First-principles data

Compound & Space group & Functional & Cell volume V (25 atoms) [Å³] \\
\hline
W$_{12}$C$_{12}$H & P-6m2, #187 & DFT (r2SCAN) & 252.2 \\